Computed values

La2Pd4AgAl3 (space group P-4m2) by r2SCAN => absorption cross section per unit volume of a small sphere in water from 400 to 700 nm 28 μm²/μm³, absorption cross section per unit volume of a small sphere in water from 700 to 1350 nm 5.0 μm²/μm³
AgGaTe2 (space group R-3m) by HSE06 => calculated band-gap energy 0.00 eV [experiment: AgGaTe2 (chalcopyrite, I-42d): band gap 1.32 eV (298 K, direct)]
Cd5TeSe4 (space group P3m1) by HSE06 + spin-orbit coupling => undoped a-axis Seebeck coefficient at 300 K -304 μV K⁻¹, undoped a-axis Seebeck coefficient at 600 K -195 μV K⁻¹, undoped a-axis Seebeck coefficient at 900 K -158 μV K⁻¹
BaTc(PO4)2 (space group C2/m) by r2SCAN => cell volume per atom 13.9 Å3/atom
Ce2CuRh5B2 (space group I4/mmm) by MACE-MPA-0 (machine-learned potential) => cell volume per atom 15.0 Å3/atom
C22H18O2 (space group P-1), under an applied pressure of 1 GPa by PBEsol+D3(BJ) (remark: doubtful) => hole eff. mass (directional harmonic avg.) 3.618 m0
Ag3OsBr2Cl6 (space group C2/m) by r2SCAN+rVV10 => bromine electric field gradient (Vzz) -20.7 ×10²¹ V/m², η of the EFG at Br 0.92, unsigned quadrupole coupling constant (QCC) of Br 155 MHz, frequency of the uppermost Br NQR line 87.5 MHz
Mg3TeSe2 (space group Cc), p-type transport by HSE06 + spin-orbit coupling => thermoelectric power (TEP) at 300 K with doping of 1e+18 per cubic centimetre 575 μV K⁻¹, thermoelectric power (TEP) at 300 K with doping of 1e+19 per cubic centimetre 380 μV K⁻¹, thermoelectric power (TEP) at 300 K with doping of 1e+20 per cubic centimetre 204 μV K⁻¹, thermoelectric power (TEP) at 300 K with doping of 1e+21 per cubic centimetre 70 μV K⁻¹
KDyS2 (space group R-3m), K on the Dy site (K_Dy) by r2SCAN+rVV10 with HSE06 band edges (remark: further charges may be stable) => zero-phonon line for electron capture in charge state -1 2.26 eV, relaxation energy E_rel (electron capture, initial charge -1) 0.53 eV, mean phonon energy ħω for electron capture at q = -1 23 meV, lower limit of the Huang-Rhys parameter for electron capture at q = -1 23.3, classical barrier for electron capture by multiphonon emission at a center of charge -1 1.41 eV, emission peak energy for radiative electron capture in charge state -1 1.73 eV
Mn5Pd6Au (space group Immm) by r2SCAN => g(EF) 0.18 per eV per atom
V2Zn2Ga (space group Cmcm) by r2SCAN => total magnetic moment per atom 0.00 μB/atom
LaGaPoO6 (space group P-31c) by r2SCAN => E_hull 32 meV/atom, E_coh 4.87 eV atom⁻¹, D_calc 6.72 g/cm³, DFT+SOC formation energy -1.903 eV atom⁻¹
TiPt9In2 (space group P4/mmm) by r2SCAN => shortest Pt–Pt bond length 2.74 angstrom, minimum Ti–Pt interatomic distance 2.74 angstrom, minimum Pt–In interatomic distance 2.82 angstrom
Cs2LaF5 (space group Cmcm), (101) surface by r2SCAN => surface energy 0.26 J m-2
Sc2Hf3Fe2 (space group C2/m) by r2SCAN => scandium electric field gradient (Vzz) 1.91 ×10²¹ V/m², η of the EFG at Sc 0.00, unsigned quadrupole coupling constant (QCC) of Sc 10.2 MHz, frequency of the uppermost Sc NQR line 2.18 MHz, iron electric field gradient (Vzz) -2.65 ×10²¹ V/m², η of the EFG at Fe 0.42
TaNiTe5 (space group Cmcm), holes by HSE06 + spin-orbit coupling => thermoelectric power (TEP) at 300 K with doping of 1e+18 per cubic centimetre -1 μV K⁻¹, thermoelectric power (TEP) at 300 K with doping of 1e+19 per cubic centimetre -1 μV K⁻¹, thermoelectric power (TEP) at 300 K with doping of 1e+20 per cubic centimetre -1 μV K⁻¹, thermoelectric power (TEP) at 300 K with doping of 1e+21 per cubic centimetre -2 μV K⁻¹
In2Al3As3Sb2 (space group Imm2), +1.5% biaxial strain in the (001) plane by PBEsol => calculated band-gap energy 0.32 eV
TiVO3 (space group R-3) by r2SCAN+U => splitting between the top valence band and the next same-spin band 0.11 eV
FeGeO3 clinopyroxene (space group C2/c) by HSE06 => calculated band-gap energy 1.73 eV
Rb2FeBr4 (space group P-1) by HSE06 => calculated band-gap energy 3.58 eV
YOF(100) (space group Pnma), outermost layer F, subsurface Y, from the bulk band edges by HSE06 => surface electron affinity (EA) 1.35 eV
ScTeS (space group Cmcm) by PBEsol + spin-orbit coupling => ħω_p,a 2.3 eV, plasma energy ħω_p in the b direction 1.4 eV, ωp (E ∥ c) 6.3 eV
MgCd4Te5 (space group R3m), (01-120) surface, ending in MgCd4Te5 over MgCd4Te5, from the bulk band edges by r2SCAN+rVV10 => surface ionization potential (IP) 5.59 eV
SnWSSe3 (space group Pm) by HISS+SOC => calculated band-gap energy 0.00 eV